formula; space group; functional; result
HfTe3; P21/m; LDA; "unit cell volume (Z = 2) 217.5 Å³; volume per atom 27.18 Å³"
cubic O6 Os2 Rb1; Fd-3m; GGA-PBE; unit cell volume (Z = 8) 1064 Å³
HoRhSn; P-62m; r²SCAN; "unit cell volume 185.1 Å³; number of formula units Z 3"
La4PdZnO8; C2/m; MACE-MPA-0 (machine-learned potential); "unit cell volume 440.8 Å³; number of formula units Z 2; volume per atom 15.74 Å³"
trigonal Al2 Si2 Sr1; P-3m1; PET-MAD-S 1.6 (machine-learned potential); "unit cell volume 113.7 Å³; number of formula units Z 1"
Ge7Si; P-4m2; r²SCAN; "unit cell volume 179.1 Å³; number of formula units Z 1; volume per atom 22.39 Å³"
tetragonal Cu1 In3 P2 S2; P-4m2; r2SCAN+D3(BJ)-ATM; "unit cell volume (Z = 1) 185.5 Å³; volume per atom 23.19 Å³"
trigonal C2 Si1 Ti1; P3m1; PET-OMAD-S (machine-learned potential); "unit cell volume 139.2 Å³; number of formula units Z 3; volume per atom 11.60 Å³"